PBEsol predicts that the (1 1 0) τ-Ni$_{21}$Hf$_{2}$B$_{6}$ surface (NSP calculation) has a surface energy σ of 2.78 J m-2.

r2SCAN gives the (1 0 0) IrTiO$_{4}$ surface (Pmn2$_{1}$) (thickness t = 9.2 Å) a surface energy σ of 2.05 J m-2.

PBEsol gives the (101) surface of Ti6IrSnO (Pmn21) a surface energy σ of 1.90 J m-2.

r2SCAN predicts that the (1 1 0) CdPtRb$_{2}$ surface (Cmcm) has a surface energy σ of 0.29 J m-2.

r2SCAN predicts that the (30$\bar{3}$1) Pd$_{5}$Ba surface (P6/mmm) has a surface energy σ of 1.25 J m-2.

r2SCAN gives the (20$\bar{2}$1) Co$_{3}$YB$_{2}$ surface (P6/mmm) a surface energy σ of 2.40 J m-2.

r2SCAN gives the (0001) surface of Tm6ReO12 (R-3) (ending in 3 O over 3 O and 3 Tm) a surface energy σ of 0.97 J m-2.

r2SCAN gives the (01$\bar{1}$2) face of PbHfO$_{3}$ (lead hafnium oxide) (R3c) a surface energy σ of 1.11 J m-2.

r2SCAN gives the (130) surface of Ga2Te3 (Imm2) a surface energy σ of 0.24 J m-2.

r2SCAN predicts that the (1 0 3) face of MoC (molybdenum monocarbide) (P4$_{2}$mc) has a surface energy σ of 3.52 J m-2.

r2SCAN+rVV10 predicts that the (01$\bar{1}$2) ilmenite cadmium metatitanate surface has a surface energy σ of 1.26 J m-2.

r2SCAN+rVV10 gives the (001) surface of BiO2 (C2/c) a surface energy σ of 1.01 J m-2.

r2SCAN gives the (11$\bar{2}$0) LaAlC$_{3}$N$_{6}$ surface (R3c) a surface energy σ of 0.48 J m-2.

r2SCAN gives the (10$\bar{1}$0) face of Sr$_{2}$GeO$_{4}$ (strontium orthogermanate) (P$\bar{3}$m1) a surface energy σ of 0.90 J m-2.

r2SCAN predicts that the (0 1 1) face of B (elemental boron) (Pnnm) (outermost layer B, subsurface B, B and B) has a surface energy σ of 2.59 J m-2.

HSE06 gives the (1 0 0) AlCd$_{2}$AgO$_{4}$ surface (I$\bar{4}$2m) (thickness t = 5.1 Å) a surface energy σ of 1.20 J m-2.

r2SCAN predicts that the (0 2 1) ordered In$_{2}$Se$_{0.5}$S$_{2.5}$ surface (Pmmn) has a surface energy σ of 0.29 J m-2.

LDA predicts that the (100) surface of BaAu2GaGe (P4/nmm) (9.2 Å film) (remark: doubtful: it includes the strain energy of another functional's geometry) has a surface energy σ of 1.02 J m-2.

PET-MAD-S 1.6 (machine-learned potential) predicts that the (100) surface of Sc2Cu2Sn (P4/mbm) (7.1 Å film) has a surface energy σ of 1.55 J m-2.

r2SCAN gives the (3 1 $\bar{1}$) Ta$_{2}$Ho$_{2}$C$_{3}$ surface (C2/m) a surface energy σ of 1.63 J m-2.

HISS predicts that the (1 0 0) SnRhY$_{2}$ surface (P2$_{1}$/m) (thickness t = 17.4 Å) (remark: doubtful: it includes the strain energy of another functional's geometry) has a surface energy σ of 1.13 J m-2.

r2SCAN predicts that the (0001) Fe$_{9}$Hf$_{2}$Th surface (P6$_{3}$/mmc) has a surface energy σ of 2.06 J m-2.

r2SCAN+rVV10 gives the (1 0 1) ordered In$_{0.5}$Ga$_{0.5}$Bi surface (P4/nmm) a surface energy σ of 0.56 J m-2.

r2SCAN+rVV10 predicts that the (1 1 0) ordered AgGa$_{0.5}$Al$_{0.5}$S$_{2}$ surface (I$\bar{4}$) has a surface energy σ of 0.65 J m-2.